Simulation summary

Pd3PtGe4 (Pm, No. 6) was studied in PET-MAD-S 1.6 (machine-learned potential), where its formation energy from the elements equals -0.44 eV atom⁻¹. Within r2SCAN meta-GGA, SrHfRh2 (P4/mmm) is found to have a R at λ = 450 nm of 40 %, a R at λ = 550 nm of 45 %, a R at λ = 633 nm of 51 % and a R at λ = 650 nm of 52 %. Within r2SCAN meta-GGA, a slab model of the (010) surface of ScZrZn2 (about 14 Å thick ({110} on the underlying cubic axes), with Li for the outermost Sc) is found to have a density of states within about 0.2 eV of the Fermi energy of 0.722 states/eV per atom. A randomly mixed alloy of Cu2ZnSn0.875Ge0.125S4 (Pmn2_1, No. 31) was studied in r2SCAN meta-GGA, where its mixing enthalpy equals 1.5 meV/atom, its alloy interaction parameter equals 0.107 eV per shared site, its D_calc equals 4.58 g/cm3 and its excess volume relative to Vegard's law equals 0.0 %. crystalline Ag3Pt on amorphous ZrO2 with 4.5 O/nm² between them was studied in r²SCAN with HSE06 band edges (remark: a learned potential made the glass; doubtful), where its hole barrier height equals 1.948 eV. Within HSE06 hybrid DFT, Yb at the Hf position in amorphous HfO2 (mean over sites) (remark: this method missed its lab check; a learned potential made the glass) is found to have a vertical trap level above the valence band edge for q = 0 → -1 of 2.42 eV, a vertical defect level below Ec, charge state 0 to -1 of 3.17 eV, a vertical trap level above the valence band edge for q = -2 → -1 of 3.92 eV and a vertical defect level below Ec, charge state -2 to -1 of 1.69 eV. a cubic RbI(110)/monoclinic Zn3Mo2O9(001) junction was studied in r²SCAN+rVV10, where its work per unit area to separate the interface into two free surfaces equals 0.369 J m⁻², its shortest interatomic distance across the interface equals 2.68 Å and its interface dipole potential step ΔV equals -0.752 eV. Sc2RhZn (Pmma, No. 51) was studied in r2SCAN meta-GGA, where its mean atomic volume equals 17.5 Å³/atom.